Calculated properties

Crystal & Space group & Case & Theory & Unpaired electron number in the q = +1 state & Unpaired electron number in the q = 0 state & Unpaired electron number in the q = -1 state \\
\hline
LiB13C2 & Imma, #74 & P(C) defect & r2SCAN with HSE06 band edges & 0.00 & 1 & 0.00 \\